Simulation summary

tetragonal SrMnSbF (space group P4/nmm, No. 129) / GW (G0W0@r2SCAN) / calculated min. direct gap: 1.66 eV / calculated band-gap energy (incl. SOC): 1.40 eV / Z(VBM): 0.73 / quasi-particle pole strength at the conduction band bottom: 0.70